First-principles data

Al7As5Sb2 in R3m by r²SCAN => unit cell volume (hexagonal axes) 1037 Å³, number of atoms in the cell 42
wurtzite cadmium sulfide by SevenNet-0 (machine-learned potential) => volume of the conventional unit cell 105.1 Å³, number of atoms in the cell 4
Ti2RuRh5 in I4/mmm by GGA-PBEsol => unit cell volume 219.4 Å³, number of formula units Z 2
Ba2EuSb2 in P-3m1 by MACE-MPA-0 (machine-learned potential) => conventional cell volume (Z = 1) 211.5 Å³, volume per atom 42.31 Å³
Ir5RhCo8 in C2 by r²SCAN (remark: doubtful) => conventional cell volume (Z = 2) 349.3 Å³
Bi3FeO in Pm-3m by LDA (remark: not the ground state) => unit cell volume 108.5 Å³, number of atoms in the cell 5
lead(II) oxide in Ibam by r2SCAN+rVV10 => volume of the conventional unit cell (Z = 16) 616.6 Å³
LiPtAl2 in Fm-3m by LDA => unit cell volume 215.7 Å³, number of formula units Z 4
In4GeTe3 in I4/mmm by r²SCAN => unit cell volume 454.0 Å³, number of atoms in the cell 16
CaAg2In in P4/mmm by HSE06 => cell volume 91.56 Å³, number of atoms in the cell 4, volume per atom 22.89 Å³
Pb2InGaTe5 in Pna2_1 by r2SCAN+rVV10 => volume of the unit cell 1259 Å³, number of formula units Z 4
SrFe2O4 in P2_1/m by r2SCAN+U => volume of the conventional unit cell 168.8 Å³, number of atoms in the cell 14
Pd30Zn4As in Pmmm by r²SCAN => cell volume V (Z = 1) 519.8 Å³, volume per atom 14.85 Å³
SrLaAg2Sb2 in P-3m1 by r2SCAN+rVV10 => cell volume V (Z = 1) 164.5 Å³
K2NaAs in P63/mmc by GGA-PBEsol => unit cell volume (8 atoms) 254.3 Å³
Al3PAs2 in I-4m2 by LAK => unit-cell volume (12 atoms) 270.8 Å³, volume per atom 22.57 Å³